Calculated properties

compound & space group & functional & sunlight absorbed by an opaque piece [%] & daylight through a 10 nm film [%] & width of hyperbolic range [eV] & mean interband ε2 from 800 to 2500 nm \\
\hline
Ba2AgAuAs2 & No. 187 & r²SCAN+rVV10 & 61 & 26 & 0.00 & 5.9 \\
ZnGaSnSb3 & No. 44 & r²SCAN+rVV10 & 57 & 32 & 0.00 & 6.6 \\